* TaB2/Cd2SeTe (001) metal-semiconductor junction: r²SCAN interfacial energy γ 1.14 J/m2
* HfTi5C6 [C2/m]: r²SCAN total magnetic moment per atom 0.00 μ_B/atom
* Nb4Mn [I4/m], (001) in-plane biaxial strain of +3%: PET-MAD-S 1.6 (machine-learned potential) strain energy 27.85 meV/atom, direction-averaged in-plane stress σip (positive for tension) 8.410 GPa
* C12H12BrP [C2/m]: r²SCAN+rVV10 Vzz(P) -2.80 ×10²¹ V/m², phosphorus electric field gradient (EFG) asymmetry parameter 0.34, Vzz(Br) -3.52 ×10²¹ V/m², bromine electric field gradient (EFG) asymmetry parameter 0.60, size of the Br NMR quadrupolar coupling CQ 26.3 MHz, highest Br NQR frequency 13.9 MHz
* NpCl4 [I41/amd]: r²SCAN+U energy above hull (E_hull) 7 meV/atom, density ρ 4.77 g/cm^3 [expt.: density = 4.92 g/cm³]
* Na3Pm3HfS8 [R-3m]: r²SCAN+rVV10 Vzz(Na) -0.158 ×10²¹ V/m², sodium electric field gradient (EFG) asymmetry parameter 0.70, size of the Na NMR quadrupolar coupling CQ 0.397 MHz, highest Na NQR frequency 0.214 MHz, Vzz(Hf) 0.53 ×10²¹ V/m², hafnium electric field gradient (EFG) asymmetry parameter 0.00
* MgAg2Ge [P4/mmm]: r²SCAN unscreened Drude plasma frequency ħω_p 7.80 eV, smallest principal value of unscreened ħω_p 7.60 eV, lowest plasmon energy 12.24 eV, −ε1/ε2 at 633 nm 0.41, opaque-surface solar absorptance α_sol 27 %, T_lum (film thickness 10 nm) 21 %
* Ta2WAl [P4/mmm]: optPBE-vdW cell volume per atom 17.1 Å³ per atom
* H2HgNCl [Pmma], -0.5% uniaxial strain along [010]: SCAN+rVV10 cell volume per atom 14.9 Å³ per atom
* La4Se7S [P1]: r²SCAN + spin-orbit coupling (remark: The undoped crystal's own electrons and holes change the coefficient by 10 μV/K or more up to 10¹⁹ per cm³ at 600 K and up to 10¹⁹ at 900 K, and the second set's often at heavier doping and lower temperature too. Those values hang on the gap, and on giving electrons and holes the same relaxation time. r2SCAN usually makes a gap too narrow) Seebeck coefficient α without doping (third most conductive axis, T = 300 K) -622 uV/K, Seebeck coefficient α without doping (third most conductive axis, T = 600 K) -391 uV/K, Seebeck coefficient α without doping (third most conductive axis, T = 900 K) -308 uV/K
* KCr3Se3 [P63/m]: r²SCAN electron density-of-states effective mass 3.2 m₀, effective density of states at the conduction band edge at 300 K 1.5e+20 cm⁻³, energy distance to the next-lowest conduction band with the same spin orientation 0.03 eV, effective mass of holes 5.9 m₀, density of states effective mass of holes 9.2 m₀, 300 K effective density of valence-band states NV 7e+20 cm⁻³
* KLiY2Cl8 [P2/m]: r²SCAN+rVV10 energy above hull (E_hull) 66 meV/atom, atomization energy per atom 4.31 eV per atom, density ρ 2.56 g/cm^3